{"compound": "Au2GeSSe2", "space_group": "Cmc2_1", "method": "DFT-r2SCAN", "remark": "doubtful", "lattice constant a [Å]": 13.36}